Computed values

With r²SCAN+rVV10, we obtain for tetragonal CsAuI3 perovskite (space group I4/mmm) a volume of the conventional unit cell of 809.6 Å³ and a number of formula units Z of 4.
Calculations on tetragonal Pt5Cu4 (space group I4/mmm) with MACE-MPA-0 (machine-learned potential) yield a volume of the conventional unit cell of 254.6 Å³ and a number of atoms in the cell of 18.
Calculations on chalcopyrite magnesium silicon phosphide with PBE0 yield a volume of the conventional unit cell of 332.3 Å³ and a number of formula units Z of 4.
With LDA, we obtain for cubic MgZr3C (space group Pm-3m) a volume of the conventional unit cell of 92.70 Å³ and a number of atoms in the cell of 5.
With r2SCAN, we obtain for cubic barium bismuthate (BaBiO3) (space group Pm-3m) a volume of the conventional unit cell (5 atoms) of 83.45 Å³.
Calculations on tetragonal PbSn4Se5 (space group I4/mmm) with PET-MAD-S 1.6 (machine-learned potential) yield a volume of the conventional unit cell (20 atoms) of 557.3 Å³.
Calculations on triclinic AlSi2O5(OH) (space group P-1) with r²SCAN+D4 yield a volume of the conventional unit cell of 208.8 Å³ and a number of formula units Z of 2.
With PET-OMat-S (machine-learned potential), we obtain for orthorhombic ordered Rb0.6Na0.2Li0.2I (space group Imm2) a volume of the conventional unit cell (20 atoms) of 837.7 Å³.
With HSE06, we obtain for Li4Ba4Bi3Sb (space group I4mm) a volume of the conventional unit cell of 770.0 Å³ and a number of formula units Z of 2.
Calculations on wurtzite copper(I) chloride with PET-OMAD-S (machine-learned potential) yield a volume of the conventional unit cell (Z = 2) of 73.86 Å³.
Calculations on orthorhombic Ba5LaSi6 (space group Pnma) with r2SCAN yield a volume of the conventional unit cell of 1531 Å³ and a number of formula units Z of 4.
With r2SCAN, we obtain for Sr2LaFeO6 (space group Fm-3m) (remark: not the ground state) a volume of the conventional unit cell of 564.8 Å³ and a number of atoms in the cell of 40.